Calculated properties

## C<sub>22</sub>H<sub>20</sub>N<sub>4</sub>O<sub>6</sub> [P-1]
r2SCAN+rVV10 results
mean Bader atomic volume of carbon: 9.3 Å³
mean Bader atomic volume of hydrogen: 5.1 Å³
mean Bader atomic volume of oxygen: 17.7 Å³
mean Bader atomic volume of nitrogen: 14.4 Å³

## monoclinic SrAl<sub>2</sub>O<sub>4</sub>, calculated at 300 K
r2SCAN results
median mean free path of heat carriers: 30 nm
median v<sub>g</sub> (heat carriers): 3.1 km/s
median heat-carrier lifetime: 9.6 ps